DFT results

r2SCAN meta-GGA predicts that BaCuCrSe3 (P21/m) (at 600 K) has a κ_lat (a axis) of 0.81 W/mK, a phonon thermal conductivity along b of 1.6 W/mK and a lattice part of the thermal conductivity along c of 0.97 W/mK.